SrMgNi4Sn2 (R-3m) was studied in SevenNet-l3i5 (machine-learned potential), where its unit cell volume (hexagonal axes, 24 atoms) equals 431.2 Å³ and its volume per atom equals 17.97 Å³.

CsAlVF6 (Imma, No. 74) was studied in r2SCAN+U, where its unit cell volume equals 534.2 Å³ and its number of formula units Z equals 4.